Computed values

Crystal; Space group; Functional; Result
Ba2 La2 Mn1 O12 W2; #166; r2SCAN+U; "volume of the unit cell (hexagonal axes) 775.8 Å³; number of formula units Z 3; volume per atom 13.61 Å³"
Br6 In2 Ti1; #87; r2SCAN+rVV10; "volume of the unit cell (Z = 2) 528.5 Å³; volume per atom 29.36 Å³"
Cu2 Hf3 Ti1; #38; r²SCAN; "conventional cell volume 212.0 Å³; number of atoms in the cell 12; volume per atom 17.67 Å³"
Ag1 Be1 O4 V1; #82; r²SCAN; "unit cell volume 180.4 Å³; number of atoms in the cell 14; volume per atom 12.89 Å³"
triclinic CaGe2O5; -; GGA-PBEsol; "cell volume (16 atoms) 182.2 Å³; volume per atom 11.39 Å³"
Ba1 Li2 Te2; #62; r²SCAN; "volume of the conventional unit cell (20 atoms) 589.0 Å³; volume per atom 29.45 Å³"
As1 Au1 F1 P1; #156; PBE+D3(BJ); "unit cell volume 82.68 Å³; number of atoms in the cell 4; volume per atom 20.67 Å³"
Ga1 Ge1 La2; #11; r²SCAN; "conventional cell volume 220.6 Å³; number of atoms in the cell 8"